## dolerophanite (copper oxysulfate)
revTPSS results
unit-cell volume: 389.8 Å³
number of atoms in the cell: 32
volume per atom: 12.18 Å³